Simulation summary

Q: What does r²SCAN+U give for Ag2Cl8PbPu in P-1?
A: The magnetic moment per atom is 0.00 μB per atom.